Simulation summary

We ran DFT (r2SCAN) on magnesium cadmium oxide (Mg₂CdO₃) (Cc) and found that its vibrational entropy at 50 K is 9.0 J/(mol K), its vibrational entropy at 100 K is 29.4 J/(mol K), its vibrational entropy at 200 K is 74.4 J/(mol K), its vibrational entropy at 298 K is 115.2 J/(mol K), its vibrational entropy at 600 K is 205.2 J/(mol K) and its vibrational entropy at 1000 K is 278.4 J/(mol K).

We ran DFT (r2SCAN) on Sr4In3Ga (Pmm2) and found that its convex hull distance ΔE_hull is 23 meV per atom, its atomisation energy per atom is 2.68 eV/atom, its DOS(E_F) is 0.52 per eV per atom, its bare Sommerfeld coefficient is 9.68 mJ/(mol K²) and its mass per unit volume is 4.63 g cm⁻³.

When TaRh₂Ga intermetallic (I4/mmm) is calculated with PBEsol+DMFT, the γ is 3.792 mJ/(mol K²).

When NiIn in which copper replaces 6 of 12 nickel atoms is calculated with DFT (r2SCAN), the volumetric change from elements to compound is -5.51 %, the ΔH_f is -0.160 eV/atom and the energy relative to competing phases is -0.0060 eV/atom.